Calculated properties

Calculations on K₂AgLiTeSe (I2₁2₁2₁) with PET-MAD-S 1.6 (machine-learned potential) yield a conventional cell volume of 673.1 Å³, a number of formula units Z of 4 and a volume per atom of 28.05 Å³. Calculations on CrO$_6$OsTl (P312) with DFT-PBEsol yield a conventional cell volume (Z = 1) of 125.8 Å³. With PET-OMat-S (machine-learned potential), we obtain for CoFe$_{12}$NiPt$_2$ (I4/mmm) a conventional cell volume (Z = 2) of 395.1 Å³ and a volume per atom of 12.35 Å³. With DFT-r2SCAN, we obtain for RhV$_8$ (R-3) a conventional cell volume (hexagonal axes, 27 atoms) of 356.1 Å³ and a volume per atom of 13.19 Å³. Calculations on AsAuCa (P6$_3$/mmc) with DFT-r2SCAN yield a conventional cell volume of 134.2 Å³, a number of formula units Z of 2 and a volume per atom of 22.37 Å³. With DFT-HSE06, we obtain for CaSn(CO3)2 (R-3) a conventional cell volume (hexagonal axes) of 399.6 Å³, a number of formula units Z of 3 and a volume per atom of 13.32 Å³. With DFT-r2SCAN, we obtain for Bi$_2$CaO$_6$Si (R3) a conventional cell volume (hexagonal axes) of 382.8 Å³, a number of atoms in the cell of 30 and a volume per atom of 12.76 Å³. With r2SCAN+rVV10, we obtain for C$_{16}$H$_{18}$N$_2$O$_3$ (P2$_1$) a conventional cell volume (Z = 2) of 670.8 Å³ and a volume per atom of 8.600 Å³. With DFT-PBEsol, we obtain for ordered Hg$_{0.2}$Mg$_{0.8}$O (I4/mmm) a conventional cell volume of 215.3 Å³, a number of atoms in the cell of 20 and a volume per atom of 10.76 Å³. With DFT-r2SCAN, we obtain for AuMnTe$_4$ (P2/m) a conventional cell volume of 173.4 Å³ and a number of formula units Z of 1. With PET-OMat-S (machine-learned potential), we obtain for Al$_3$NiPt (P3m1) a conventional cell volume (5 atoms) of 75.48 Å³. With DFT-PBEsol, we obtain for CCrN$_2$W$_2$ (I4/mmm) a conventional cell volume of 115.6 Å³ and a number of formula units Z of 2. Calculations on Ta2NbN3 (P-6) with DFT-PBEsol yield a conventional cell volume (Z = 1) of 67.42 Å³. With DFT-r2SCAN, we obtain for LaYCrN4 (P21/m) a conventional cell volume of 202.5 Å³ and a number of formula units Z of 2. With r2SCAN+rVV10, we obtain for antiperovskite BrORb$_3$ a conventional cell volume of 159.8 Å³, a number of atoms in the cell of 5 and a volume per atom of 31.95 Å³. With MACE-MPA-0 (machine-learned potential), we obtain for BaPbSe$_6$Ta$_2$ (P4/mmm) a conventional cell volume (10 atoms) of 259.9 Å³. Calculations on AgOSY (R-3m) with DFT-PBEsol yield a conventional cell volume (hexagonal axes, Z = 6) of 403.4 Å³ and a volume per atom of 16.81 Å³. Calculations on SrO$_2$ (strontium dioxide) (I4/mmm) with vdW-DF-cx yield a conventional cell volume of 82.62 Å³ and a number of formula units Z of 2. Calculations on GaN$_2$Nb (P6$_3$/mmc) with DFT-PBEsol yield a conventional cell volume (Z = 2) of 79.28 Å³. Calculations on CGa$_3$N$_3$Si (P3m1) with DFT-r2SCAN yield a conventional cell volume (8 atoms) of 88.48 Å³. Calculations on CuF$_5$Mg$_3$Sb (P2$_1$) with r2SCAN+rVV10 yield a conventional cell volume (80 atoms) of 1062 Å³. Calculations on Fe$_2$Ge$_3$ (P-4c2) with DFT-r2SCAN yield a conventional cell volume of 280.0 Å³ and a number of atoms in the cell of 20. With PBE+D3, we obtain for orthorhombic tridymite (silicon(IV) oxide) (C222$_1$) a conventional cell volume of 330.0 Å³ and a number of formula units Z of 8. Calculations on AlCo$_2$Si$_3$ (Pn-3m) with DFT-PBEsol yield a conventional cell volume (12 atoms) of 155.7 Å³.